Calculated properties

Q: What does r2SCAN give for Ti3V3Ir2 [Pmm2, No. 25]?
A: The logarithmic derivative of the magnetic moment with respect to volume is 5.79 and the hydrostatic bulk modulus is 207 GPa.

Task: estimate the r2SCAN result for Y2MnPd9 [P4/mmm, No. 123].
Answer: logarithmic derivative of the magnetic moment with respect to volume 0.09 and hydrostatic bulk modulus 143 GPa

Task: estimate the r2SCAN result for CuMgRhO4 [Imma, No. 74].
Answer: logarithmic derivative of the magnetic moment with respect to volume 0.04 and hydrostatic bulk modulus 176 GPa

Q: What does r2SCAN give for Mn3FeGe2 [Ibam, No. 72]?
A: The logarithmic derivative of the magnetic moment with respect to volume is 0.77 and the hydrostatic bulk modulus is 92.8 GPa.

Task: estimate the r2SCAN result for Co5Ni7 [Cmmm, No. 65].
Answer: logarithmic derivative of the magnetic moment with respect to volume 0.51 and hydrostatic bulk modulus 222 GPa

Task: estimate the r2SCAN result for Mn2C [Pbcn, No. 60].
Answer: logarithmic derivative of the magnetic moment with respect to volume 1.09 and hydrostatic bulk modulus 156 GPa

Task: estimate the r2SCAN result for Fe3GeC [C2/c, No. 15].
Answer: logarithmic derivative of the magnetic moment with respect to volume 1.48 and hydrostatic bulk modulus 152 GPa

Task: estimate the r2SCAN result for Sc2Ru3Cu [R-3m, No. 166].
Answer: logarithmic derivative of the magnetic moment with respect to volume 7.01 and hydrostatic bulk modulus 173 GPa

Task: estimate the r2SCAN result for Cr3Al2B2 [Cmmm, No. 65].
Answer: logarithmic derivative of the magnetic moment with respect to volume 2.31 and hydrostatic bulk modulus 158 GPa

Q: What does r2SCAN give for Ti3MnB4 [Pmmm, No. 47]?
A: The logarithmic derivative of the magnetic moment with respect to volume is 14.6 and the hydrostatic bulk modulus is 211 GPa.

Q: What does r2SCAN give for Ba4Mg3Ag2 [C2/m, No. 12]?
A: The logarithmic derivative of the magnetic moment with respect to volume is 1.40 and the hydrostatic bulk modulus is 15.8 GPa.

Q: What does r2SCAN give for Y7Cu3 [P63mc, No. 186]?
A: The logarithmic derivative of the magnetic moment with respect to volume is 0.28 and the hydrostatic bulk modulus is 52.6 GPa.

Q: What does r2SCAN give for Sr6CuGa [Amm2, No. 38]?
A: The logarithmic derivative of the magnetic moment with respect to volume is -0.15 and the hydrostatic bulk modulus is 13.2 GPa.

Task: estimate the r2SCAN result for CoNi9Cu2 [P4/mmm, No. 123].
Answer: logarithmic derivative of the magnetic moment with respect to volume 0.78 and hydrostatic bulk modulus 209 GPa

Q: What does r2SCAN give for Mn3Pd12Ge [P4/mmm]?
A: The logarithmic derivative of the magnetic moment with respect to volume is 0.35 and the hydrostatic bulk modulus is 165 GPa.

Q: What does r2SCAN give for KRu2(P2O7)2 [P-1]?
A: The logarithmic derivative of the magnetic moment with respect to volume is 0.06 and the hydrostatic bulk modulus is 69.9 GPa.